DFT results

Crystal, Space group, Functional, Result
PbMgBr4, "P2/m, No. 10", r2SCAN+rVV10, calculated smallest same-k valence-to-conduction gap with SOC 3.22 eV
ScCuGa2, "Cmcm, No. 63", r²SCAN, bulk modulus K 105 GPa